Calculated properties

B6As(10-11)/cubic GaN(110); r2SCAN+rVV10 with HSE06 band edges; valence band offset (film relative to the substrate) 0.27 eV; conduction band offset (film relative to the substrate) 0.66 eV
Ba2HfMoO6 (space group I4/mmm); r2SCAN+U; magnetic moment 0.00 Bohr magnetons per atom
MgCoCl4 (space group No. 10); r2SCAN+U+rVV10; antiferromagnetic ordering temperature 4.0 K; magnetic ordering temperature in the mean-field approximation 13 K; paramagnetic Curie temperature θ_p 3.6 K; magnon bandwidth 4.7 meV; spin-wave velocity v_sw (maximum) 0.74 km s⁻¹
PbFCl-type EuIF; HSE06 hybrid DFT; theoretical lowest direct bandgap 3.38 eV; theoretical band gap including spin-orbit coupling 3.08 eV